r2SCAN+D3(BJ) run on AgLi2Bi (space group Fm-3m) (remark: doubtful: the cell's symmetry or starting geometry may have kept it from a lower structure) finished: cell volume V (16 atoms) = 288.9 Å³, volume per atom = 18.05 Å³
r2SCAN run on monoclinic Al3InAs2Sb2 (space group No. 6) finished: conventional cell volume = 218.6 Å³, number of formula units Z = 1, volume per atom = 27.33 Å³
r2SCANh run on NaCuCo2O4 (space group P-3m1) finished: volume of the conventional unit cell = 75.76 Å³, number of atoms in the cell = 8, volume per atom = 9.470 Å³
HSE06 run on orthorhombic ordered Mg0.75Zn0.25Se (space group No. 31) finished: unit cell volume (16 atoms) = 409.3 Å³
AM05 run on tetragonal AgTi2 (space group No. 139) finished: volume of the unit cell (Z = 2) = 99.60 Å³
r2SCAN+U run on Mn3CrO8 (space group P2/m) finished: unit cell volume = 111.8 Å³, number of atoms in the cell = 12
MACE-MPA-0 (machine-learned potential) run on RuNi3Al4 (space group P4/mmm) finished: unit cell volume (8 atoms) = 99.81 Å³
r2SCAN+rVV10 run on orthorhombic OsRu5Ti6P6 (space group No. 38) finished: conventional cell volume (Z = 2) = 489.2 Å³, volume per atom = 13.59 Å³
r2SCAN run on orthorhombic NiVHf2Si4 (space group No. 25) finished: unit-cell volume = 117.9 Å³, number of formula units Z = 1
r2SCAN run on monoclinic Ga3Mn6V (space group No. 11) finished: conventional cell volume = 287.8 Å³, number of formula units Z = 2, volume per atom = 14.39 Å³
r2SCAN run on orthorhombic NiTiGe (space group No. 62) finished: unit cell volume (12 atoms) = 164.5 Å³
r2SCAN run on monoclinic AmNa2O3 (space group No. 15) finished: volume of the unit cell = 664.3 Å³, number of atoms in the cell = 48, volume per atom = 13.84 Å³
LDA run on anti-CdI2-type Ti2O (space group P-3m1) finished: volume of the unit cell = 34.69 Å³, number of atoms in the cell = 3
PBEsol run on cubic Ga4ZnMgO8 (space group No. 216) finished: volume of the unit cell = 583.0 Å³, number of formula units Z = 4, volume per atom = 10.41 Å³
SevenNet-0 (machine-learned potential) run on tetragonal HfGeSe4 (space group No. 88) finished: cell volume V (Z = 4) = 556.2 Å³
LDA run on hexagonal close-packed nickel finished: volume of the conventional unit cell = 20.20 Å³, number of atoms in the cell = 2, volume per atom = 10.10 Å³
r2SCAN+rVV10 run on Cd3GaS4Cl (space group I-4) finished: volume of the unit cell = 1776 Å³, number of formula units Z = 8
HSE06 run on cubic molybdenum diphosphide (MoP2) (space group No. 205) finished: unit-cell volume = 215.6 Å³, number of atoms in the cell = 12
SevenNet-0 (machine-learned potential) run on rhombohedral ordered MgTe0.25Se0.75 (space group No. 160) finished: unit-cell volume (hexagonal axes, 24 atoms) = 687.0 Å³
r2SCAN+U run on NaCu3MnTeO6 (space group C2) finished: unit-cell volume = 313.9 Å³, number of atoms in the cell = 24, volume per atom = 13.08 Å³
PBEsol run on orthorhombic Y2GeAs (space group No. 63) finished: unit cell volume = 368.4 Å³, number of formula units Z = 4
r2SCAN run on Pd9CuIn2 (space group P4/mmm) finished: volume of the unit cell = 184.4 Å³, number of atoms in the cell = 12
MACE-MPA-0+D3(BJ) (machine-learned potential) run on MgHgBe2Te4 (space group R3m) finished: cell volume V (hexagonal axes) = 663.3 Å³, number of atoms in the cell = 24
r2SCAN+D3(BJ) run on tetragonal CdMgSTe (space group No. 123) finished: unit cell volume = 92.45 Å³, number of formula units Z = 1, volume per atom = 23.11 Å³